First-principles data

[OFR2] TiHf2VO8 [C222] (remark: another spin order may be lower): net magnetic moment per formula unit = 1.00 μB
[r²SCAN+rVV10] monoclinic K2Te4TlU [P2/m, no. 10]: net magnetic moment per formula unit = 0.00 μB
[HSE06 hybrid DFT] tetragonal AuMn2PdSb2 [P-4m2, no. 115] (remark: another spin order may be lower): net magnetic moment per formula unit = 9.19 μB
[r2SCAN meta-GGA] hexagonal In2NNb2 [P6_3/mmc, no. 194]: net magnetic moment per formula unit = 0.00 μB
[r2SCAN meta-GGA] triclinic AlGe5 [P-1, no. 2]: net magnetic moment per formula unit = 0.00 μB
[r²SCAN+rVV10] hexagonal Br3Cl3K2Ni2 [P6_3/mmc, no. 194]: net magnetic moment per formula unit = 0.00 μB
[GAM] orthorhombic AgMnTe2Tl [F222, no. 22]: net magnetic moment per formula unit = 0.00 μB
[HISS] monoclinic MnO4W [P2/c, no. 13] (remark: not the ground state): net magnetic moment per formula unit = 5.00 μB
[r2SCAN meta-GGA] tetragonal Lu3N6Ta2 [I4/mmm, no. 139]: net magnetic moment per formula unit = 0.00 μB
[r2SCAN meta-GGA] cubic Ga4Rb4Sb12SnZn6 [I-43m, no. 217]: net magnetic moment per formula unit = 0.00 μB
[r2SCAN meta-GGA] monoclinic CeCoGa [C2/m, no. 12]: net magnetic moment per formula unit = 0.00 μB
[GGA-PBEsol] L21 AlFe2Ti: net magnetic moment per formula unit = 0.9 μB
[vdW-DF3-opt2] rhombohedral AlO3Sb [R-3, no. 148]: net magnetic moment per formula unit = 0.00 μB
[PBE0] KNaFeF4 [I4mm]: net magnetic moment per formula unit = 0.00 μB
[r2SCAN meta-GGA] rhombohedral Cr2InKO8 [R-3, no. 148]: net magnetic moment per formula unit = 0.00 μB
[GGA-PBEsol] tetragonal AlMnPd6 [P4/mmm, no. 123]: net magnetic moment per formula unit = 4.05 μB